First-principles data

| compound | space group | case | theory | lowest optical phonon at the zone centre (negative if imaginary) [cm⁻¹] |
|---|---|---|---|---|
| dimolybdenum nitride (Mo2N) | R-3m | pressurized to 8 GPa | vdW-DF3-opt1 | 143.9 |
| CaAgF4 | I4/mcm | - | PBEsol | 86.79 |
| In6P3AsSb2 | P3m1 | -1% strain applied along the [1-100] axis | SG4 | 19.95 |
| thortveitite-type cobalt(II) pyrophosphate | - | - | PET-OMat-S (machine-learned potential) | 93.23 |
| Pb4CdS3Se2 | I4mm | - | HSE06 | -39.10 |
| YPt3P | P4mm | -1% biaxial strain in the (001) plane | PBEsol | 80.54 |
| GaAl3AsSb3 | Amm2 | at 1 GPa | N12 | 47.59 |
| Au2Al2Se3Te | C2 | pressurized to 6 GPa | PBEsol | 44.65 |